CsK2Fe3(P2O7)2Cl in P-1; r²SCAN+U and HSE06; static permittivity 8.4
intermetallic Au$_6$In$_2$Ga in No. 164; DFT-r2SCAN; states at Fermi level with spin-orbit coupling 0.32 per eV per atom
Zn(NO$_3$)$_2$·2H$_2$O in No. 14, electrons as charge carriers; HSE06 + SOC (remark: The electrons are so heavy that they may hop rather than move in bands, which the calculation assumes); Seebeck coefficient at 300 K (doping 1e+18 per cm³) -757 μV/K; Seebeck coefficient at 300 K (doping 1e+19 per cm³) -559 μV/K; Seebeck coefficient at 300 K (doping 1e+20 per cm³) -361 μV/K; Seebeck coefficient at 300 K (doping 1e+21 per cm³) -164 μV/K
Ta$_2$CuNa$_3$Sb$_2$O$_{12}$(001) slab in No. 86; DFT-r2SCAN; surface energy 1.25 J/m2